Computed values

At the r2SCAN meta-GGA level, RbHgGaF6 in P312 shows a volume of the unit cell (9 atoms) of 163.9 Å³ and a volume per atom of 18.21 Å³. According to DFT (PBEsol), GaAl2Sb3 in P3m1 has a volume of the unit cell of 174.6 Å³ and a number of atoms in the cell of 6. According to r2SCAN+rVV10, Hg2ZnS3 in Cc has a volume of the unit cell of 558.0 Å³ and a number of atoms in the cell of 24. At the DFT (PBE) level, wurtzite AlAs in P63mc shows a volume of the unit cell (Z = 2) of 94.19 Å³. At the r2SCAN meta-GGA level, Al2B2PAs3 in Cm shows a volume of the unit cell of 280.0 Å³ and a number of formula units Z of 2. At the TM level, RuPt in Pm-3m shows a volume of the unit cell of 29.26 Å³ and a number of atoms in the cell of 2. At the r2SCAN meta-GGA level, In2Se in Cmcm shows a volume of the unit cell (12 atoms) of 321.7 Å³ and a volume per atom of 26.81 Å³. At the r2SCAN+rVV10 level, K2HgSnTe4 in I-42m shows a volume of the unit cell of 540.3 Å³, a number of atoms in the cell of 16 and a volume per atom of 33.77 Å³. At the r2SCAN meta-GGA level, Nb3Sc2Si4 in P21/c shows a volume of the unit cell of 302.2 Å³ and a number of atoms in the cell of 18. According to r2SCANh, normal spinel Al2MgO4 has a volume of the unit cell of 524.2 Å³ and a number of atoms in the cell of 56. At the PBEsol+D3 level, Cu2ZnCl4 in I-42m shows a volume of the unit cell (14 atoms) of 278.4 Å³. At the MACE-MPA-0 (machine-learned potential) level, CeRuPO in P4/nmm shows a volume of the unit cell of 128.6 Å³ and a number of atoms in the cell of 8. At the DFT (PBEsol) level, Na3AlP2 in C2/c (remark: doubtful: it relaxed to a cell whose proportions differ from the given one's by over 8%) shows a volume of the unit cell (Z = 4) of 530.5 Å³ and a volume per atom of 22.10 Å³. At the r2SCAN meta-GGA level, GaSi2As in R3m shows a volume of the unit cell (hexagonal axes) of 1027 Å³ and a number of formula units Z of 12. According to rVV10, MgGe3O4 in I4mm has a volume of the unit cell of 242.6 Å³, a number of atoms in the cell of 16 and a volume per atom of 15.16 Å³. At the PET-OMat-S (machine-learned potential) level, Si shows a volume of the unit cell of 163.4 Å³, a number of atoms in the cell of 8 and a volume per atom of 20.42 Å³. According to DFT (PBEsol), ZnMg2As2 in Ibam has a volume of the unit cell of 390.0 Å³, a number of atoms in the cell of 20 and a volume per atom of 19.50 Å³. According to r2SCAN meta-GGA, Cu4RuTa in F-43m has a volume of the unit cell (Z = 4) of 300.9 Å³. According to r2SCAN+rVV10, Tl2MnO4 in C2/m has a volume of the unit cell of 456.7 Å³ and a number of formula units Z of 4. At the MACE-MPA-0 (machine-learned potential) level, BiSbO4 in P-4m2 shows a volume of the unit cell (6 atoms) of 77.75 Å³. At the r2SCAN meta-GGA level, HfCs2Te3O12 in R-3m shows a volume of the unit cell (hexagonal axes, 54 atoms) of 827.8 Å³. According to HSEsol, AuCa16Si7O32 in Cm has a volume of the unit cell (112 atoms) of 1527 Å³ and a volume per atom of 13.63 Å³. At the PET-MAD-S 1.6 (machine-learned potential) level, Cu7Ag3 in C2/m shows a volume of the unit cell of 265.8 Å³ and a number of atoms in the cell of 20. According to HSE06+D3, Cd2TeSe in R3m has a volume of the unit cell (hexagonal axes) of 366.1 Å³, a number of formula units Z of 3 and a volume per atom of 30.51 Å³.